Simulation summary

[r2SCAN+rVV10] CBi2 (space group Fmmm, no. 69): net magnetic moment per formula unit = 0.00 μB